C17H22O5S (space group P1) | HSE06+D3(BJ) | calculated smallest direct gap 4.503 eV
Na2SrSe2 (space group P-3m1), +2% biaxial strain in the (11-20) plane | hybrid DFT (HSE06) | calculated smallest direct gap 3.169 eV | hole mass (harmonic mean over directions) 0.685 m_e | energy relative to the unstrained cell 3.784 meV/atom | mean in-plane stress, positive in tension 1.179 GPa
CuMn2InSe4 (space group I-42m) | r2SCAN+rVV10 | hole mass (in the ab plane) 2.5 m_e | hole mass (along c) 3.0 m_e
CaPt2 (space group P63/mmc) | DFT (r2SCAN) | permittivity at 633 nm (ε1) -5.4 | permittivity at 633 nm (ε2) 20
Cd3ZnO4 (space group Cmmm) | HSE06 with spin–orbit coupling | undoped Seebeck coefficient (600 K) -452 μV/K | undoped Seebeck coefficient (900 K) -287 μV/K
Cu2In2Sb (space group C2/m), Cu-site Pt, sublattice concentration 1/12 | TM (remark: doubtful: it includes the strain energy of another functional's geometry) | substitution energy -0.91 eV
La2MgRh3As4 (space group P-4m2) | DFT (r2SCAN) | field gradient Vzz (La) -1.65 ×10²¹ V/m² | field gradient's asymmetry (La) 0.58 | quadrupole coupling size (La) 8.23 MHz | highest NQR line (La) 1.70 MHz | field gradient Vzz (Mg) 0.06 ×10²¹ V/m² | field gradient's asymmetry (Mg) 0.00
Ta8W2Ru (space group C2/m), ruthenium-99 Mössbauer spectra | DFT (r2SCAN) | isomer shift against Ru metal (Ru) 0.01 mm/s | quadrupole coupling (Ru) 0.17 mm/s | field gradient Vzz (Ru) 2.24 ×10²¹ V/m² | field gradient's asymmetry (Ru) 0.30